Computed values

DFT-HSE06 run on Ba6TeSe3S2 (space group C2/m) finished: electronic permittivity = 4.67, refractive index = 2.16, birefringence = 0.005, reflectance below the gap = 0.135, electronic polarisability = 56.9 Å³ per formula unit
DFT-r2SCAN run on CsNi2F6(100) surface (space group Fd-3m, No. 227), outermost layer 2 F (out of CsF4), subsurface F and, on the other side, outermost layer CsF2 (out of CsF4), subsurface F finished: mean surface energy = 0.75 J/m², mean tensile surface stress averaged over directions = 0.3 N/m
DFT-HSE06 run on AgMg2AlSe4 (space group I-42m), N on Se's site (remark: further charges may be stable) finished: transition level above valence band (0/-1) = 0.46 eV, transition level below conduction band (0/-1) = 2.45 eV
DFT-r2SCAN run on Ti2Co2SnSe (space group P-4m2, No. 115) finished: net moment = 0.00 μB/atom
DFT-r2SCAN run on Ti2VNiIr2Al2 (space group P-4m2, No. 115) finished: mean Bader charge (Ti) = 1.43 e, mean Bader charge (V) = 0.58 e, mean Bader charge (Ni) = -0.62 e, mean Bader charge (Ir) = -3.21 e, mean Bader charge (Al) = 1.80 e
DFT-r2SCAN run on Sr7Nb6O21 (space group R-3, No. 148) finished: energy of formation = -3.18 eV/atom
r2SCAN+rVV10 with HSE06 band edges run on BaY2Te4 (space group Pnma), Zr on Y's site, site 4c at 0.08 0.25 0.9, in the growth that favours it most (remark: further charges may be stable) finished: formation energy with Fermi level in mid gap = 0.04 eV
GW (G0W0 from PBEsol) run on Be2Cd3SSe4 (space group I-4m2), +3% biaxial strain in the (001) plane, other dimensions held finished: computed smallest direct gap = 1.741 eV
r2SCAN+rVV10 run on C11H16ClNO2 (space group P-1) finished: elastic constant (C11) = 21.2 GPa, elastic constant (C12) = 12.1 GPa, elastic constant (C13) = 11.2 GPa, elastic constant (C22) = 23.5 GPa, elastic constant (C23) = 15.7 GPa, elastic constant (C33) = 21.5 GPa
r2SCAN+rVV10 run on Ca4Bi2O (space group I4/mmm) finished: volume = 26.1 Å³/atom
DFT-HSE06 run on Rh2O3(II)-type In2O3, oxygen-site sulfur, Wyckoff position 8d at (0.15, 0.39, 0.4) (remark: further charges may be stable) finished: transition level above valence band (+4/0) = 1.44 eV, transition level below conduction band (+4/0) = 1.04 eV
r2SCAN+U+rVV10 run on RbTl3Mn2Cl9 (space group P-3m1, No. 164) finished: mean Bader basin volume (Rb) = 27.5 Å³, mean Bader basin volume (Tl) = 31.5 Å³, mean Bader basin volume (Mn) = 10.2 Å³, mean Bader basin volume (Cl) = 28.8 Å³
r2SCAN+rVV10 run on Ba3In2As4 (space group C2/m, No. 12) finished: electron density of states mass = 0.63 m_e, effective density of conduction states at 300 K = 1.3e+19 per cm³, distance to the next conduction band = 0.59 eV, hole mass = 0.40 m_e, hole density of states mass = 0.66 m_e, effective density of valence states at 300 K = 1.3e+19 per cm³
DFT-r2SCAN run on TiGe3N5 (space group R-3m, No. 166) finished: energy above competing phases = 98 meV/atom, cohesive energy = 4.94 eV/atom
DFT-PBEsol run on HfCoZn (space group P2_1/m, No. 11) finished: volume = 14.5 Å³/atom
DFT-PBEsol run on Li2AgAuP4 (space group P1) (remark: doubtful: the gap is so narrow that the bands may be crossed or inverted) finished: computed smallest direct gap = 0.497 eV